DFT results

We ran r2SCAN+rVV10 on BiAuO2 (No. 11) and found that its volume per atom is 17 Å^3/atom. We ran r2SCAN on FrAmNb2O7 (No. 26) and found that its local magnetic moment on Am is 5.42 Bohr magnetons. When V2FeRh (Pmma) is calculated with r2SCAN, the electron occupation of the 3d subshell per vanadium atom is 3.9, the vanadium 3d band centre (filled states only, Fermi level at zero) is -2.31 eV, the electron occupation of the 3d subshell per iron atom is 6.7, the iron 3d band centre (filled states only, Fermi level at zero) is -3.10 eV, the electron occupation of the 4d subshell per rhodium atom is 8.3 and the rhodium 4d band centre (filled states only, Fermi level at zero) is -3.47 eV. When Co2Ni3 (I4/mmm) is calculated with r2SCAN + spin-orbit coupling, the spin part of the magnetisation is 1.27 T. Experimentally, Ni0.6Co0.4 (alloy, fcc, Fm-3m) has a saturation magnetisation of 1.16 T. When PtAg3 (No. 12) is calculated with EAM (force field), the volume per atom is 16 Å^3/atom. We ran r2SCAN with HSE06 band edges on a V_Be center in BeGeN2 (No. 33) (remark: further charges may be stable) and found that its unpaired electron number in the q = +3 state is 1, its unpaired electron number in the q = +2 state is 0.00, its unpaired electron number in the q = +1 state is 3, its unpaired electron number in the q = 0 state is 2, its unpaired electron number in the q = -1 state is 1 and its unpaired electron number in the q = -2 state is 0.00. When a random solid solution of Cu2Si0.75Ge0.25Se3 (No. 9) is calculated with HSE06, the calculated bowing constant of the band gap is 0.72 eV. We ran BEEF-vdW on InSbSeTe2 (No. 12) (+3% uniaxial strain along [010]) and found that its volume per atom is 33 Å^3/atom. When La2AlSn (No. 38) is calculated with r2SCAN, the g(EF) is 0.49 per eV per atom. When Hf2ZrNi4Bi2Sb2 (No. 121) is calculated with r2SCAN, the in-plane (ab) hole effective mass is 1.0 mₑ and the hole effective mass along [001] is 0.96 mₑ. When Ti3ZnAl2 (No. 65) is calculated with r2SCAN, the modulus of elasticity in shear is 76.3 GPa, the E is 187 GPa, the Poisson's coefficient ν is 0.23, the mass per unit volume is 4.55 g/cm3, the B is 114 GPa and the elastic anisotropy index Aᵁ is 1.1. When Sc3Pd4In2 (No. 164) is calculated with r2SCAN, the reflectance (λ = 450 nm) is 37 %, the reflectance (λ = 550 nm) is 38 %, the reflectance (λ = 633 nm) is 50 % and the reflectance (λ = 650 nm) is 51 %. When free holes in KLi2BO3 (No. 62) is calculated with r2SCAN + spin-orbit coupling (remark: The holes are so heavy that they may hop rather than move in bands, which the calculation assumes), the highest power factor normalised by the relaxation time at 300 K is 11 ×10¹⁰ W/(m K² s), the highest power factor normalised by the relaxation time at 600 K is 10 ×10¹⁰ W/(m K² s) and the highest power factor normalised by the relaxation time at 900 K is 8.4 ×10¹⁰ W/(m K² s). We ran r2SCAN + spin-orbit coupling on NaCuTiS3 (No. 62) (remark: The undoped crystal's own electrons and holes change the coefficient by 10 μV/K or more up to 10¹⁸ per cm³ at 300 K, up to 10²⁰ at 600 K and up to 10²⁰ at 900 K, and the second set's often at heavier doping and lower temperature too. Those values hang on the gap, and on giving electrons and holes the same relaxation time. r2SCAN usually makes a gap too narrow. HSE06 gives these bands a gap of 0.96 eV) and found that its intrinsic a-axis conductivity normalised by the relaxation time τ at 300 K is 0.0025 ×10¹⁸ per Ω m s, its intrinsic a-axis conductivity normalised by the relaxation time τ at 600 K is 0.056 ×10¹⁸ per Ω m s, its intrinsic a-axis conductivity normalised by the relaxation time τ at 900 K is 0.15 ×10¹⁸ per Ω m s, its undoped conductivity σ along lattice vector b divided by scattering time τ at 300 K is 0.052 ×10¹⁸ per Ω m s, its undoped conductivity σ along lattice vector b divided by scattering time τ at 600 K is 1.9 ×10¹⁸ per Ω m s and its undoped conductivity σ along lattice vector b divided by scattering time τ at 900 K is 6.8 ×10¹⁸ per Ω m s. We ran r2SCAN on the (301) facet of HfWRe (No. 74) and found that its vacuum work function is 4.0 eV. We ran r2SCAN on SbO2F (No. 15) and found that its Fröhlich coupling constant α for electrons is 2.04, its electron-polaron binding energy Eb is 126 meV, its electron-polaron mass m_pol is 0.77 mₑ, its valence-band Fröhlich constant is 7.80 and its effective LO phonon energy ħω_LO is 60 meV. We ran r2SCAN+rVV10 on Fm-3m HfO2(110) on Ima2 Ca2Al2O5(010) and found that its interfacial work of separation is 2.18 J m-2, its shortest interfacial contact distance is 1.76 angstrom and its interface dipole potential step ΔV is -0.49 eV. When uranium(V,VI) oxide (U3O8) (No. 65) (started as Cmmm) is calculated with PBEsol, the formation enthalpy is -3.1 eV per atom. In experiments on U3O8 (Amm2), the formation enthalpy is -854.4 kcal/mol (298 K, combustion calorimetry). We ran r2SCAN+rVV10 on Tl3Mn2SbSe6 (No. 12) and found that its total magnetic moment per atom is 0.7 μB per atom. When CaPd4Sb2 (No. 136) is calculated with r2SCAN, the interband part of Im ε(ω) at a photon energy of 0.5 eV is 79, the interband part of Im ε(ω) at a photon energy of 0.75 eV is 75, the interband part of Im ε(ω) at a photon energy of 1 eV is 47, the interband part of Im ε(ω) at a photon energy of 1.25 eV is 26, the interband part of Im ε(ω) at a photon energy of 1.5 eV is 18 and the interband part of Im ε(ω) at a photon energy of 2 eV is 13. We ran r2SCAN on Pd5Sn2 (No. 72) and found that its interband part of Im ε(ω) at a photon energy of 3 eV is 9.1 and its interband part of Im ε(ω) at a photon energy of 5 eV is 5.8. When RbGa3Cl8 (No. 12) is calculated with r2SCAN+rVV10, the hole effective mass along [010] is 2.9 mₑ, the hole eff. mass (5° from bc-plane normal) is 11 mₑ and the hole effective mass at 5 degrees from the crystallographic c direction is 49 mₑ. When TaMoCo4Al2 (No. 123) is calculated with LDA (VWN), the total magnetic moment per atom is 0.5 μB per atom. When an Y_Al-V_N pair in wurtzite aluminum nitride (No. 186) is calculated with PBE0, the (3+/2+) triple donor level above the valence band is 1.20 eV, the (2+/1+) double donor level above the valence band is 1.61 eV, the (1+/0) donor level above the valence band is 4.14 eV, the (0/1-) acceptor level above the valence band is 4.73 eV and the (1-/2-) double acceptor level above the valence band is 5.53 eV. We ran r2SCAN on YSbS (No. 129) and found that its average Bader charge of Y is 1.93 e, its average Bader charge of Sb is -0.52 e and its average Bader charge of S is -1.42 e. We ran r2SCAN on Ce2ThN3 (No. 164) and found that its nearest-neighbour Th–N distance is 2.53 angstrom and its nearest-neighbour Ce–N distance is 2.55 angstrom. We ran r2SCAN+rVV10 on CsTlTiI6 (No. 149) and found that its magnitude of the I quadrupole coupling constant is 478 MHz and its highest zero-field quadrupole resonance frequency of the I nuclei is 139 MHz. When Y2Au4CdIn (No. 123) is calculated with r2SCAN, the bulk resistivity times mean free path along the axis where the product is largest is 11.6 ×10⁻¹⁶ Ω m². We ran HSE06 on the (100) facet of Sr2ZnPAs (No. 36) (8.4 Å film) and found that its surface IP is 3.4 eV. We ran r2SCAN+rVV10 on Rb2KLaCl6 (No. 14) and found that its formation energy relative to the convex hull is 45 meV per atom, its atomisation energy per atom is 3.98 eV per atom and its mass per unit volume is 2.78 g/cm3. We ran r2SCAN on BaAu3Ga2 (No. 63) and found that its electron occupation of the 4p subshell per gallium atom is 2.6 and its gallium 4p band centre (filled states only, Fermi level at zero) is -3.66 eV. We ran r2SCAN on the 99Ru Mössbauer spectrum of Mg3RuPd2Ga3 (No. 189) and found that its Ru Mössbauer isomer shift with respect to ruthenium metal is -0.39 mm/s, its Ru Mössbauer quadrupole coupling constant e²qQ is 0.04 mm/s, its EFG Vzz (Ru) is 0.51 ×10²¹ V/m² and its quadrupole asymmetry parameter for ruthenium is 0.00.